PbSe2 (lead diselenide) (space group I4/mcm, tetragonal), (001) plane strained biaxially by +0.75% by DFT (PBEsol) -> lowest ω_opt(Γ) (< 0 if imaginary) -46.85 cm⁻¹
CsO2Cl (space group C2/c, monoclinic) by DFT (PBEsol) -> lowest ω_opt(Γ) (< 0 if imaginary) 21.42 cm⁻¹, mean electronic dielectric constant ε_∞ 2.345, isotropically averaged refractive index n(λ → ∞) 1.532
V-Co compound V2Co3 (space group I4/mmm, tetragonal) by SevenNet-l3i5 (machine-learned potential) -> lowest ω_opt(Γ) (< 0 if imaginary) 107.1 cm⁻¹
Nb2CSi (space group P6_3/mmc, hexagonal) by HSE12 -> lowest ω_opt(Γ) (< 0 if imaginary) 117.6 cm⁻¹
cubic BAs (space group F-43m), +3% uniaxial strain along [001], other dimensions held by DFT (PBEsol) -> lowest ω_opt(Γ) (< 0 if imaginary) 668.7 cm⁻¹
Pt-Ni compound Pt3Ni4 (space group R3m, rhombohedral) by MEAM (force field) -> lowest ω_opt(Γ) (< 0 if imaginary) 43.76 cm⁻¹
potassium strontium mercury antimonide KSrHgSb (space group F-43m, cubic) by PET-MAD-S 1.6 (machine-learned potential) -> lowest ω_opt(Γ) (< 0 if imaginary) 45.45 cm⁻¹
TiSiO4 (titanium orthosilicate) (space group Pnc2, orthorhombic) by DFT (PBEsol) -> lowest ω_opt(Γ) (< 0 if imaginary) 176.7 cm⁻¹, mean electronic dielectric constant ε_∞ 5.641, average κ_L at 300 K 10.57 W/(m·K), average lattice thermal conductivity of the isotopically pure crystal at 300 K 10.63 W/(m·K), isotropically averaged refractive index n(λ → ∞) 2.375
Ti3TaGa2C2 (space group P3m1) by DFT (PBEsol) -> lowest ω_opt(Γ) (< 0 if imaginary) 81.25 cm⁻¹, ρ_ph(300 K) in the ab plane 23.51 μΩ·cm, phonon resistivity ρ_ph parallel to c at T = 300 K 49.26 μΩ·cm, electron-phonon coupling constant λ 0.366, electron mean free path at 300 K 8.822 nm
barium strontium titanium sulfide BaSrTiS4 (space group P2_1/m, monoclinic) by DFT (r2SCAN) -> lowest ω_opt(Γ) (< 0 if imaginary) -27.90 cm⁻¹, mean electronic dielectric constant ε_∞ 4.771, isotropically averaged refractive index n(λ → ∞) 2.184
Ba-Au-Bi compound BaAu2Bi2 (space group P2_1/m, monoclinic), at the lattice parameters of BaAu2Sb2 by DFT (PBEsol) -> lowest ω_opt(Γ) (< 0 if imaginary) 30.91 cm⁻¹
BaAlGeF (space group P4/nmm, tetragonal) by HSE03 -> lowest ω_opt(Γ) (< 0 if imaginary) 63.77 cm⁻¹
wurtzite gallium monoarsenide (space group P6_3mc, hexagonal), under +6.75% shear between [0001] and [11-20] by hybrid DFT (HSE06) -> lowest ω_opt(Γ) (< 0 if imaginary) 60.66 cm⁻¹
Ag4Cl3Br (space group I-42m, tetragonal), [001] axis strained uniaxially by +1.5% by DFT (PBEsol) -> lowest ω_opt(Γ) (< 0 if imaginary) 15.40 cm⁻¹
BiFeB2O6 (space group R-3, rhombohedral) by DFT (r2SCAN) (remark: not the ground state) -> lowest ω_opt(Γ) (< 0 if imaginary) 114.5 cm⁻¹
Cd4Al3GaAs4O4 (space group P1, triclinic) by DFT (r2SCAN) -> lowest ω_opt(Γ) (< 0 if imaginary) 53.45 cm⁻¹
Ni-Cu-In compound NiCu2In (space group P4/mmm, tetragonal) by DFT (LDA) -> lowest ω_opt(Γ) (< 0 if imaginary) 126.1 cm⁻¹
lanthanum silver oxide LaAgO3 (space group Ama2, orthorhombic), at the lattice parameters of LaCuO3 by SevenNet-l3i5 (machine-learned potential) -> lowest ω_opt(Γ) (< 0 if imaginary) 92.77 cm⁻¹
Si3Ge7 (space group R3m, rhombohedral), (0001) plane strained biaxially by -1% by DFT (PBEsol) -> lowest ω_opt(Γ) (< 0 if imaginary) 47.55 cm⁻¹
SrLaAu2P2 (space group P-3m1), -1.2% uniaxial strain along [11-20] by hybrid DFT (HSE06) -> lowest ω_opt(Γ) (< 0 if imaginary) 65.78 cm⁻¹
L12 HfIr3, under +1.5% shear between [001] and [110] by hybrid DFT (HSE06) -> lowest ω_opt(Γ) (< 0 if imaginary) 138.1 cm⁻¹
A15 Ti3Au by MACE-MPA-0 (machine-learned potential) -> lowest ω_opt(Γ) (< 0 if imaginary) 98.30 cm⁻¹
L12 TiIr3, external pressure of 2 GPa by DFT (r2SCAN) -> lowest ω_opt(Γ) (< 0 if imaginary) 131.4 cm⁻¹
sodium barium cesium chloride NaBa2CsCl6 (space group R3, rhombohedral) by DFT (r2SCAN) -> lowest ω_opt(Γ) (< 0 if imaginary) 42.13 cm⁻¹, mean electronic dielectric constant ε_∞ 2.418, isotropically averaged refractive index n(λ → ∞) 1.555, birefringence (n_e − n_o) -0.010